Simulation summary

compound & symmetry & theory & result \\
\hline
orthorhombic AlPdGd & Pnma & r2SCAN & per-atom electron population of the occupied Gd(5d) states 2.1; Gd 5d-band center vs. EF (occupied states) -2.51 eV; per-atom electron population of the occupied Gd(4f) states 7.0; Gd 4f-band center vs. EF (occupied states) -5.51 eV; per-atom electron population of the occupied Pd(4d) states 9.2; Pd 4d-band center vs. EF (occupied states) -3.86 eV \\
orthorhombic GaScLa & Cmcm & r2SCAN & per-atom electron population of the occupied Ga(4s) states 1.3; Ga 4s-band center vs. EF (occupied states) -5.79 eV; per-atom electron population of the occupied Ga(4p) states 2.6; Ga 4p-band center vs. EF (occupied states) -1.17 eV \\
tetragonal CuPt2Zr & P4/mmm & r2SCAN & per-atom electron population of the occupied Zr(4d) states 2.9; Zr 4d-band center vs. EF (occupied states) -3.60 eV; per-atom electron population of the occupied Pt(5d) states 9.0; Pt 5d-band center vs. EF (occupied states) -3.81 eV; per-atom electron population of the occupied Cu(3d) states 9.7; Cu 3d-band center vs. EF (occupied states) -2.78 eV \\
tetragonal ordered Rb0.5Na0.5TaO3 & P4/mmm & r2SCAN & per-atom electron population of the occupied Rb(4p) states 5.9; mean energy of the filled rubidium 4p states measured from the valence band edge -8.30 eV; per-atom electron population of the occupied Ta(5d) states 2.3; mean energy of the filled tantalum 5d states measured from the valence band edge -3.70 eV; per-atom electron population of the occupied O(2p) states 5.0; mean energy of the filled oxygen 2p states measured from the valence band edge -2.29 eV \\